First-principles data

DD-RSH-CAM predicts that the oxygen self-interstitial (O_i) in Pr2(HPO3)3·H2O (space group P21/c) (remark: 4f levels left out) has a transition level ε(+1/+2) measured from the VBM of 1.31 eV, a transition level ε(+1/+2) measured down from the CBM of 8.51 eV, a transition level ε(0/+1) measured from the VBM of 2.71 eV, a transition level ε(0/+1) measured down from the CBM of 7.11 eV, a transition level ε(-1/0) measured from the VBM of 4.52 eV and a transition level ε(-1/0) measured down from the CBM of 5.30 eV. r2SCAN meta-GGA gives the titanium–hafnium complex (Ti_Zr–Hf_Zr) in monoclinic ZrO2 a transition level ε(-1/0) measured from the VBM of 3.35 eV and a transition level ε(-2/-1) measured from the VBM of 4.24 eV. r2SCAN+rVV10 with HSE06 band edges predicts that a phosphorus vacancy (V_P) in MgHgSn2P4 (space group I-4) (remark: further charges may be stable) has a transition level ε(-1/0) measured from the VBM of 0.84 eV and a transition level ε(-1/0) measured down from the CBM of 0.51 eV. DD-RSH-CAM predicts that Li on Sr's site in SrBi2Nb2O9 (space group Cmc21) has a transition level ε(0/+1) measured from the VBM of 1.29 eV, a transition level ε(0/+1) measured down from the CBM of 3.04 eV, a transition level ε(-1/0) measured from the VBM of 1.46 eV and a transition level ε(-1/0) measured down from the CBM of 2.87 eV. HSE06 hybrid DFT predicts that interstitial Sc in orthorhombic LaScO3 (space group Pnma) has a transition level ε(-1/0) measured from the VBM of 5.63 eV and a transition level ε(-1/0) measured down from the CBM of 0.21 eV. DD-RSH-CAM predicts that fluorine substituting for selenium (F_Se) in ordered ZnTe0.75Se0.25 (space group P-43m) has a transition level ε(-1/+1) measured from the VBM of 1.67 eV and a transition level ε(-1/+1) measured down from the CBM of 0.86 eV. DD-RSH-CAM gives an interstitial hydrogen atom (H_i) in ZnBe2S3 (space group Fdd2) a transition level ε(-1/+1) measured from the VBM of 2.69 eV and a transition level ε(-1/+1) measured down from the CBM of 1.99 eV. PBE0 gives the nitrogen–nitrogen complex (N_O–N_O) in sinoite (Si2N2O) a transition level ε(+1/+2) measured from the VBM of 0.62 eV, a transition level ε(0/+1) measured from the VBM of 2.18 eV and a transition level ε(-2/0) measured from the VBM of 3.11 eV. HSE06 hybrid DFT predicts that the silicon–copper complex (Si_Ga–Cu_Ga) in cubic GaAs (remark: at or just beyond a band edge in HSE06) has a transition level ε(0/+1) measured from the VBM of -0.04 eV and a transition level ε(0/+1) measured down from the CBM of 1.39 eV. DD-RSH-CAM predicts that the silicon self-interstitial (Si_i) in Al4SiO8 (space group C2/m) has a transition level ε(+2/+4) measured from the VBM of 4.28 eV, a transition level ε(+2/+4) measured down from the CBM of 4.62 eV, a transition level ε(0/+2) measured from the VBM of 5.71 eV, a transition level ε(0/+2) measured down from the CBM of 3.18 eV, a transition level ε(-1/0) measured from the VBM of 7.56 eV and a transition level ε(-1/0) measured down from the CBM of 1.33 eV. r2SCAN with HSE06 band edges gives a boron vacancy (V_B) in BaZn(BO3)F (space group P-6) (remark: further charges may be stable) a transition level ε(+1/+2) measured from the VBM of 1.08 eV, a transition level ε(+1/+2) measured down from the CBM of 4.39 eV, a transition level ε(0/+1) measured from the VBM of 2.75 eV, a transition level ε(0/+1) measured down from the CBM of 2.72 eV, a transition level ε(-1/0) measured from the VBM of 2.80 eV and a transition level ε(-1/0) measured down from the CBM of 2.67 eV. PBE0 predicts that S on N's site next to Zn on Al's site in wurtzite AlN (space group P63mc) (remark: at or just beyond a band edge in HSE06) has a transition level ε(-1/0) measured from the VBM of 6.09 eV and a transition level ε(-1/0) measured down from the CBM of 0.23 eV. r2SCAN+rVV10 with HSE06 band edges gives a sulfur vacancy (V_S) in PdGeSeS2 (space group C2/m) (4i site at (0.13, 0, 0.96)) a transition level ε(0/+2) measured from the VBM of 0.42 eV, a transition level ε(0/+2) measured down from the CBM of 1.62 eV, a transition level ε(-1/0) measured from the VBM of 1.29 eV, a transition level ε(-1/0) measured down from the CBM of 0.75 eV, a transition level ε(-2/-1) measured from the VBM of 1.75 eV and a transition level ε(-2/-1) measured down from the CBM of 0.30 eV. r2SCAN with HSE06 band edges predicts that zinc substituting for magnesium (Zn_Mg) in Rb4Mg3H10 (space group Cmce) (on the 4a site, fractional coordinates 0, 0, 0) has a transition level ε(0/+2) measured from the VBM of 1.74 eV and a transition level ε(0/+2) measured down from the CBM of 2.73 eV. r2SCAN with HSE06 band edges predicts that a sulfur vacancy (V_S) in NdPS (space group Pnma) (4c site (0.48, 0.25, 0.69)) (remark: 4f levels left out) has a transition level ε(+1/+2) measured from the VBM of 0.70 eV, a transition level ε(+1/+2) measured down from the CBM of 0.06 eV, a transition level ε(0/+1) measured from the VBM of 0.75 eV and a transition level ε(0/+1) measured down from the CBM of 0.02 eV. r2SCAN with HSE06 band edges predicts that gold substituting for gallium (Au_Ga) in β-Ga2O3 (space group C2/m) (4i site at (0.34, 0, 0.19)) has a transition level ε(-2/-1) measured from the VBM of 3.55 eV and a transition level ε(-2/-1) measured down from the CBM of 0.63 eV. DD-RSH-CAM gives an interstitial iron atom (Fe_i) in cubic Sc2O3 (remark: further charges may be stable) a transition level ε(0/+1) measured from the VBM of 6.58 eV and a transition level ε(0/+1) measured down from the CBM of 0.71 eV. r2SCAN+rVV10 with HSE06 band edges gives O on Se's site in Bi4(P2Se6)3 (space group P-1) (site 2i at 0.17 0.78 0.3) a transition level ε(0/+1) measured from the VBM of 0.10 eV and a transition level ε(0/+1) measured down from the CBM of 1.95 eV. r2SCAN meta-GGA predicts that copper substituting for tin (Cu_Sn) in non-crystalline O66.67Sn33.33 (site-averaged) (remark: the same calculation in HSE06 failed its lab check; a learned potential made the glass) has a transition level ε(-1/0) measured from the VBM of 0.52 eV, a transition level ε(-2/-1) measured from the VBM of 1.29 eV, a transition level ε(-3/-2) measured from the VBM of 2.84 eV and a transition level ε(-2/0) measured from the VBM of 0.91 eV. HSE06 hybrid DFT gives an oxygen vacancy (Vac_O) in columbite-type MgV2O6 (Wyckoff position 8d at (0.08, 0.12, 0.6)) (remark: further charges may be stable) a transition level ε(+1/+2) measured from the VBM of 2.13 eV and a transition level ε(+1/+2) measured down from the CBM of 1.43 eV. r2SCAN+rVV10 with HSE06 band edges gives tin substituting for antimony (Sn_Sb) in Sb2Se3 (space group C2/m) (4i site at (0.11, 0, 0.45)) a transition level ε(-1/+1) measured from the VBM of 0.12 eV and a transition level ε(-1/+1) measured down from the CBM of 0.71 eV. HSE06 hybrid DFT predicts that the cadmium self-interstitial (Cd_i) in ordered Cd0.75Zn0.25Te (space group I-42m) (remark: further charges may be stable) has a transition level ε(+1/+2) measured from the VBM of 1.32 eV, a transition level ε(+1/+2) measured down from the CBM of 0.39 eV, a transition level ε(0/+1) measured from the VBM of 1.50 eV and a transition level ε(0/+1) measured down from the CBM of 0.21 eV. HSE06 hybrid DFT predicts that a strontium-on-titanium antisite (Sr_Ti) in tetragonal SrTiO3 (remark: By its imaginary polar vibration the perfect crystal would distort at 0 K, and these numbers are for the undistorted form) has a transition level ε(-2/+2) measured from the VBM of 1.05 eV and a transition level ε(-2/+2) measured down from the CBM of 2.33 eV. HSE06 hybrid DFT predicts that a sulfur vacancy (V_S) in CuNbS3 (space group Pnma) (4c site (0.42, 0.25, 0.67)) (remark: further charges may be stable) has a transition level ε(+1/+2) measured from the VBM of 0.75 eV and a transition level ε(+1/+2) measured down from the CBM of 0.27 eV. r2SCAN with HSE06 band edges predicts that magnesium substituting for lithium (Mg_Li) in LiH (space group Fm-3m) (remark: further charges may be stable) has a transition level ε(0/+1) measured from the VBM of 3.95 eV and a transition level ε(0/+1) measured down from the CBM of 0.02 eV. r2SCAN with HSE06 band edges predicts that interstitial Ga in In7GaO12 (space group C2/c) (remark: further charges may be stable) has a transition level ε(+2/+3) measured from the VBM of 2.44 eV, a transition level ε(+2/+3) measured down from the CBM of 0.22 eV, a transition level ε(+1/+2) measured from the VBM of 2.56 eV, a transition level ε(+1/+2) measured down from the CBM of 0.10 eV, a transition level ε(0/+1) measured from the VBM of 2.63 eV and a transition level ε(0/+1) measured down from the CBM of 0.02 eV. HSE06 hybrid DFT gives an antimony-on-lanthanum antisite (Sb_La) in La3SbS6 (space group Cmc21) (8b (0.19, 0.4, 0.08)) (remark: further charges may be stable) a transition level ε(+1/+2) measured from the VBM of 0.33 eV, a transition level ε(+1/+2) measured down from the CBM of 1.65 eV, a transition level ε(0/+1) measured from the VBM of 0.40 eV and a transition level ε(0/+1) measured down from the CBM of 1.59 eV. HSE06 hybrid DFT gives Sc vacancy in ScSiTe3 (space group P-31m) (remark: further charges may be stable) a transition level ε(-3/-2) measured from the VBM of 1.22 eV and a transition level ε(-3/-2) measured down from the CBM of 0.02 eV. HSE06 hybrid DFT predicts that the sulfur self-interstitial (S_i) in kiddcreekite Cu6SnWS8 (remark: further charges may be stable) has a transition level ε(-1/0) measured from the VBM of 1.46 eV and a transition level ε(-1/0) measured down from the CBM of 0.14 eV. DD-RSH-CAM predicts that Se on Cd's site in Cd4SeS3 (space group R3m) (site 3a at 0 0 0.5) (remark: further charges may be stable) has a transition level ε(+1/+2) measured from the VBM of 0.35 eV, a transition level ε(+1/+2) measured down from the CBM of 1.88 eV, a transition level ε(0/+1) measured from the VBM of 0.71 eV, a transition level ε(0/+1) measured down from the CBM of 1.51 eV, a transition level ε(-1/0) measured from the VBM of 2.03 eV and a transition level ε(-1/0) measured down from the CBM of 0.19 eV. r2SCAN with HSE06 band edges gives F on S's site in Ag2InBS4 (space group I-4) a transition level ε(-1/+1) measured from the VBM of 1.10 eV and a transition level ε(-1/+1) measured down from the CBM of 1.05 eV. r2SCAN with HSE06 band edges predicts that beryllium substituting for boron (Be_B) in CsNa8B21O36 (space group I-4) (2c site (0, 0.5, 0.25)) (remark: further charges may be stable) has a transition level ε(-1/0) measured from the VBM of 2.12 eV and a transition level ε(-1/0) measured down from the CBM of 4.44 eV.